Calculated properties

When V6W5Mn (Immm) is calculated with DFT (r2SCAN) (remark: metallic, and in good metals electrons carry most of the heat), the bulk over shear modulus is 2.45, the longitudinal sound speed is 5.20 km/s, the transverse sound speed is 2.67 km/s, the mean sound speed is 2.99 km/s, the Debye temperature is 368 K and the minimum lattice thermal conductivity is 1.0 W/(m K).
When CuGaSeS (I2_12_12_1) is calculated with DFT (r2SCAN), the bulk over shear modulus is 2.18, the longitudinal sound speed is 4.97 km/s, the transverse sound speed is 2.65 km/s, the mean sound speed is 2.96 km/s, the Debye temperature is 324 K and the minimum lattice thermal conductivity is 0.77 W/(m K).